First-principles data

According to DFT-PBE, tetragonal Cu2Sb (space group #129) has a unit-cell volume of 100.1 Å³ and a number of atoms in the cell of 6. According to DFT-PBEsol, trigonal Ag2Cu3FeSn6 (space group #156) has a conventional cell volume of 232.7 Å³ and a number of atoms in the cell of 12.